Computed values

| Formula | Symmetry | Method | Unit cell volume (Z = 2) [Å³] |
|---|---|---|---|
| PtPdV | Pmmn, #59 | PBEsol | 84.09 |